When N0.39H0.31Si0.3 glass (2.412 g/cc) is calculated with r2SCAN+rVV10 (remark: a learned potential made the glass), the p is 2.3 GPa.

We ran PBEsol on Hf3N in P6_322, No. 182 and found that its DOS near E_F (about ±0.4 eV) is 0.544 states/eV per atom, its Voigt–Reuss–Hill shear modulus is 84.46 GPa, its E_Hill is 216.7 GPa, its elastic modulus C11 is 273.8 GPa, its elastic modulus C12 is 119.0 GPa and its elastic modulus C13 is 101.8 GPa.

We ran r2SCAN+U on Mn2NbO12V3 in C2/m, No. 12 and found that its depth of the opposite-spin VBM below the overall VBM is 1.76 eV and its energy of the other spin channel's band edge above the conduction band minimum is 0.22 eV.

When TlCu4F7 in Immm is calculated with r²SCAN, the calculated energy gap is 0.00 eV.

When Ni12Sn3Zn in P4/mmm, No. 123 is calculated with r2SCAN + SOC, the spin magnetization is 0.14 T.

We ran r2SCAN+U+rVV10 shifted to the HSE06 gap on Cl6CoMnRb in P1, No. 1 and found that its calculated absorption edge offset above E_g is 0.34 eV, its photon energy hν at the 10 per micron onset of direct absorption is 2.20 eV, its 589 nm absorption coefficient due to k-conserving transitions is 0.020 per μm and its maximum theoretical PV efficiency for a 0.5-micrometer-thick absorber (direct absorption only) is 18.3 %.

When CsCN5 in P21/c is calculated with r²SCAN (remark: without LO-TO splitting), the highest phonon wavenumber at q = 0 (without LO–TO splitting) is 1496 1/cm.

We ran r²SCAN on Hf4InMgN2 in P-6m2, No. 187 and found that its basal-plane resistivity due to electron-phonon scattering at room temperature is 43.20 μΩ-cm, its 300 K lattice-scattering resistivity along c is 69.19 μΩ-cm, its e-ph coupling constant is 0.412 and its electron mean free path (EMFP) at room temperature is 4.907 nm.

We ran r²SCAN on Ca2HfN4Ti in P2/m, No. 10 and found that its size of the Ti NMR quadrupolar coupling C_Q is 5.66 MHz and its highest pure quadrupole resonance frequency of titanium is 1.11 MHz.

We ran r2SCAN+U on F6MnTl2 in Fm-3m, No. 225 and found that its bulk/shear modulus ratio is 3.68, its longitudinal acoustic velocity is 2.30 km/s, its transverse speed of sound is 1.03 km/s, its Debye-averaged speed of sound is 1.16 km/s, its θ_Debye is 134 K and its minimum lattice contribution to the thermal conductivity is 0.37 W/(m·K).

When Cd4S3Se6TeZn6 in Pm, No. 6 is calculated with Stillinger-Weber (force field), the volume per atom is 24.4 Å³ per atom.

When CoGaSe8V3 in R3m, No. 160 is calculated with r2SCAN and PBEsol+U, the elastic stiffness constant C11 is 127 GPa, the elastic stiffness constant C12 is 36.1 GPa, the elastic stiffness constant C13 is 26.0 GPa, the elastic stiffness constant C33 is 119 GPa, the elastic stiffness constant C44 is 29.7 GPa and the elastic stiffness constant C14 is 8.3 GPa.

When the (100) surface of Ca3Fe3N5 in P-1 (ending in N over Ca, from the bulk band edges) is calculated with HSE06, the VBM depth below vacuum is 3.59 eV.

When Au2Al2Se3S in C2 is calculated with r2SCAN shifted to the HSE06 gap, the n(589 nm) at 16° from c is 2.73, the real part of the refractive index at 589 nm with the electric field 47° off the a axis is 2.77 and the RI at 589 nm (along b) is 2.81.

When CaLaMg4Pt2 in Amm2, No. 38 is calculated with r²SCAN, the intensity reflection coefficient at 450 nm is 51 %, the intensity reflection coefficient at 550 nm is 58 %, the intensity reflection coefficient at 633 nm is 60 % and the intensity reflection coefficient at 650 nm is 60 %.

When ClO4Sb2Sc in P4/mmm, No. 123 is calculated with PBEsol, the bulk modulus B is 93 GPa.